Simulation summary

We ran DFT-PBE on Al8As3PSb4 in I-4m2 and found that its unit cell volume is 847.3 Å³, its number of formula units Z is 2 and its volume per atom is 26.48 Å³. When Sc2Mn2Ga2C in C2/m is calculated with DFT-PBEsol, the unit cell volume (14 atoms) is 197.5 Å³ and the volume per atom is 14.11 Å³.